Compound & Symmetry & Method & Result \\
\hline
NaGa2PaBr8 & P2/m & r²SCAN+rVV10 & heat of formation -1.22 eV per atom \\
VBrF & C2/m & r²SCAN+U+rVV10 & magnetic moment 0.00 μB per atom \\
BaAg$_2$SiTe$_2$Se$_2$ & C2, no. 5 & r²SCAN+rVV10 & ΔE(VB1–VB2) 1.21 eV \\
C13H11BrN2O & P-1 & r²SCAN+rVV10 & electron mass 20° off the [110] direction 6.8 m_e; effective electron mass at 19° to the a direction 13 m_e; electron mass 9° off the [011] direction 33 m_e \\